Computed values

When Ba1 Mn3 O12 P3 [#74] is calculated with r2SCAN+U, the net magnetization is 0.74 μB per atom.

When Ca1 K2 S4 Si1 [#7] is calculated with DFT-HSE06, the net magnetization is 0.00 μB per atom.

When PbLaBi10OSe8 [Cm] is calculated with r2SCAN+rVV10, the net magnetization is 0.00 μB per atom.

We ran r2SCAN+U on Br6 K1 Na1 U1 [#163] and found that its net magnetization is 0.22 μB per atom.

When Ga8 Ru1 U2 [#123] (uniaxially strained by +2.4% along [001]) is calculated with DFT-HSE06 (remark: not the ground state; doubtful), the net magnetization is 0.50 μB per atom.

When Zn3Cr3O8 [R-3m] is calculated with r2SCAN+U, the net magnetization is 0.57 μB per atom.

We ran DFT-PBEsol on Fe4 Ir1 Ti5 [#123] and found that its net magnetization is 0.06 μB per atom.

We ran TPSSh on Ba2 La1 O6 Ru1 [#2] (+1% biaxial strain parallel to (100), zero out-of-plane strain) (remark: not the ground state) and found that its net magnetization is 0.30 μB per atom.

When Eu2 In1 Nb1 O6 [#14] is calculated with DFT-r2SCAN, the net magnetization is 1.40 μB per atom.

When Al1 Li1 Ni3 O5 [#8] is calculated with r2SCAN+U, the net magnetization is 0.00 μB per atom.

We ran DFT-r2SCAN on B4 Hg1 Mo5 [#47] and found that its net magnetization is 0.00 μB per atom.

We ran DFT-r2SCAN on K1 O2 Y1 [#166] and found that its net magnetization is 0.00 μB per atom.

When 6H-perovskite Ba3LuRu2O9 is calculated with DFT-r2SCAN, the net magnetization is 0.00 μB per atom.

When KNa2PS4 [P-421c] is calculated with DFT-r2SCAN, the net magnetization is 0.00 μB per atom.

We ran DFT-r2SCAN on O5 Sb2 Si1 [#15] and found that its net magnetization is 0.00 μB per atom.

When L10 NiPt [P4/mmm] is calculated with DFT-r2SCAN, the net magnetization is 0.65 μB per atom. In experiments on NiPt (disordered, Fm-3m), the saturation moment per atom is 0.25 μB (disordered, vibrating sample magnetometer).